| Crystal | Symmetry | System | Functional | Remark | Result |
|---|---|---|---|---|---|
| MgCdSe2 | I-42d | - | r2SCAN+rVV10 and r2SCAN | signs depend on the cell's orientation | e14 component of the piezoelectric stress tensor 0.24 C m⁻²; e36 component of the piezoelectric stress tensor 0.22 C m⁻² |
| SrMo5O8 | P21/c | - | r²SCAN | - | modulus of rigidity (G) 96 GPa; elastic modulus 245 GPa |
| Ba2PdPtCu6 | No. 166 | - | r²SCAN | - | Q_LSP (−ε′/ε″) at 633 nm 0.41; total solar absorptance of an opaque surface 44 %; luminous transmittance of a 10 nm thick film 31 %; bandwidth of hyperbolic dispersion 0.00 eV; mean ε2 over 800–2500 nm (interband only, no Drude term) 31 |
| CaTi2Rh3 | No. 123 | - | GGA-PBEsol | - | bulk modulus 128 GPa |
| zinc blende-type SiC(110)–Sb(0001) interface | - | - | r2SCAN+rVV10 with HSE06 band edges | - | n-type Schottky barrier 0.51 eV |
| Rh2MnIn | Fm-3m | - | r²SCAN | - | largest sphere-integrated spin magnetic moment 4.03 Bohr magnetons |
| B2 LaHg | - | (100) slab, outermost layer a half-occupied layer of Hg, subsurface La | r²SCAN | - | directionally averaged tensile surface stress 0.2 N/m |
| film of cubic NiAl(110) on antifluorite K2Te(110) | - | - | r2SCAN+rVV10 with HSE06 band edges | this method failed a lab check: a barrier's change between two metals on one substrate | n-type Schottky barrier 0.77 eV; p-type Schottky barrier 2.02 eV |
| Cs2EuI2Cl2 | No. 139 | - | r2SCAN+rVV10 | - | Bader partial charge averaged over Cs sites 0.84 e; Bader partial charge averaged over Eu sites 1.53 e; Bader partial charge averaged over I sites -0.78 e; Bader partial charge averaged over Cl sites -0.82 e |
| a-(ZrO2)0.637(TiO2)0.246(Bi2O3)0.117 | - | - | r2SCAN+rVV10 | a learned potential made the glass | material density 6.090 g/cm^3; Young's modulus E 117.926 GPa; mean cation coordination number 6.181; bond length (mean) 2.132 Å; formation energy per atom -3.167 eV atom⁻¹ |
| CaB2O3F2 | No. 157 | on the lattice of SrB2O3F2 | GGA-PBEsol | - | second-order elastic constant C44 -29.66 GPa |
| Ca2CrAsO6 | No. 11 | - | r2SCAN+U | - | conduction-band effective mass 1.00 m_e |